| crystal | symmetry | theory | result |
|---|---|---|---|
| Ca₅Ir₃O₁₂ | P6̄2m | r²SCAN | unit-cell volume (20 atoms) 244.8 Å³ |
| La(BrO)(CO₃) | Amm2 | r²SCAN | unit-cell volume 236.2 Å³; number of atoms in the cell 14 |
| Pb₂ZrSnO₆ | Amm2 | r²SCAN | unit-cell volume (Z = 2) 285.4 Å³ |
| Mg₂HgSe₂S | Cmc2₁ | r²SCAN | unit-cell volume (24 atoms) 625.2 Å³; volume per atom 26.05 Å³ |
| CoNiSi4 | C2/m | GGA-PBEsol | unit-cell volume 303.4 Å³; number of atoms in the cell 24; volume per atom 12.64 Å³ |
| Tl₂Fe₂O₅ | P4/mmm | r2SCAN+U | unit-cell volume (Z = 1) 115.2 Å³ |
| Al₂AsSb | P3m1 | PET-OMAD-S (machine-learned potential) | unit-cell volume 103.6 Å³; number of formula units Z 1 |
| Ag(SeO₃)Br | P1̄ | r2SCAN+rVV10 | unit-cell volume 425.0 Å³; number of atoms in the cell 24 |
| Sr₂CoAl₂O₆ | C2/m | r²SCAN | unit-cell volume (Z = 2) 295.0 Å³ |
| NdCo₃Ga₂ | P6/mmm | r²SCAN | unit-cell volume 276.1 Å³; number of atoms in the cell 18 |
| 2H-CuGaO2 | P63/mmc | MACE-MPA-0+D3(BJ) (machine-learned potential) | unit-cell volume 89.39 Å³; number of atoms in the cell 8 |
| MoPd₂Ir | Cmcm | DFT-LDA | unit-cell volume 226.5 Å³; number of formula units Z 4 |
| In₅AlSb₃As₃ | P3m1 | r²SCAN | unit-cell volume 369.5 Å³; number of formula units Z 1 |
| Zr2Al | P-6m2 | r²SCAN | unit-cell volume 64.77 Å³; number of formula units Z 1 |
| Ba₂CaUO₆ | Fm3̄m | HSE | unit-cell volume (40 atoms) 654.7 Å³ |
| tetragonal BaNi₂As₂ | I4/mmm | GGA-PBE | unit-cell volume 205.0 Å³; number of formula units Z 2 |